Calculated properties

Compound, Symmetry, Theory, Result
Ba2Sr8Ca, C2/m, r2SCAN meta-GGA, unit cell volume 1243 Å³; number of atoms in the cell 22
BaSrAg4Ge2Si2, Amm2, HSE06 hybrid DFT, unit cell volume 435.2 Å³; number of formula units Z 2